Mn3TiO8 (P63mc, hexagonal) by r2SCAN+U → bulk modulus 149 GPa
Im-3m Nb(110) on Cmcm InPO4(112) by r2SCAN+rVV10 (remark: this method failed a lab check: work of separation) → work of separation 2.34 J/m²
ordered Ba0.5Ca0.5Mn2As2 (Pm, monoclinic), +1% biaxial strain in the (001) plane by DFT (PBEsol) → volume 19.1 Å³/atom
Fe3CoIr2 (Cmmm, orthorhombic) by r2SCAN meta-GGA → density 13.07 g/cm³, energy above competing phases 145 meV/atom, cohesive energy 5.56 eV/atom, states at Fermi level 0.69 per eV per atom
C10H12CuN6S2 (P21/c) by r2SCAN+rVV10 → site moments (Cu) 0.68 μB
Nb2VRh (P4/mmm, tetragonal) by HSE06 hybrid DFT → lowest optical phonon at the zone centre (negative if imaginary) 78.87 cm⁻¹
SnVO4 (Cmmm, orthorhombic) by r2SCAN+U → mean on site force constant (Sn) 416 N/m, mean on site force constant (V) 319 N/m, mean on site force constant (O) 231 N/m
Pd2PtAu2 (R-3m, rhombohedral) by r2SCAN meta-GGA (remark: metallic, and in good metals electrons carry most of the heat) → bulk over shear modulus 4.26, longitudinal sound speed 3.80 km/s, transverse sound speed 1.61 km/s, mean sound speed 1.82 km/s, Debye temperature 215 K, minimum lattice thermal conductivity 0.61 W/(m K)
PdPt8B5 (C2/m) by r2SCAN meta-GGA → colour CIELAB (L*) 74, colour CIELAB (a*) 2, colour CIELAB (b*) 1, colour CIELAB (C*) 2
ordered In0.5Ga0.5N (I-42d, tetragonal) by derived from AMSET without the carriers' screening of phonons (r2SCAN's bands fitted to HSE06's, with spin-orbit coupling), and from the phonons' Boltzmann equation (r2SCAN) → peak figure of merit with holes at 900 K for the lattice scaled from 300 K 0.119
amorphous Co72B12P11Cr5 by r2SCAN meta-GGA (remark: a learned potential made the glass) → harmonic heat capacity (100 K) 0.230 J/(g K), harmonic heat capacity (150 K) 0.326 J/(g K), harmonic heat capacity (200 K) 0.382 J/(g K), harmonic heat capacity (250 K) 0.417 J/(g K), harmonic heat capacity (300 K) 0.439 J/(g K), harmonic heat capacity (400 K) 0.464 J/(g K)
RbCr3S5 (C2/m) by r2SCAN meta-GGA → volume 19.6 Å³/atom
glassy Y–La–O (34.4 at.% Y, 5.6 at.% La and 60 at.% O) by r2SCAN with HSE06's shift (remark: a learned potential made the glass) → calculated Tauc gap 5.18 eV, refractive index at 633 nm 2.003
Hf2Ir (I4/mcm, tetragonal) by r2SCAN meta-GGA → lowest optical phonon at the zone centre (negative if imaginary) 84.50 cm⁻¹
MgAl2(PO4)2(OH)2·8H2O (P-1, triclinic) by r2SCAN meta-GGA (remark: without LO-TO splitting) → top optical phonon 3741 cm-1
FrYbCuS3 (Cmcm) by HSE06 hybrid DFT → sizes of the largest moments within atomic spheres (Yb) 0.97 μB, sizes of the largest moments within atomic spheres (Cu) 0.47 μB, sizes of the largest moments within atomic spheres (S) 0.15 μB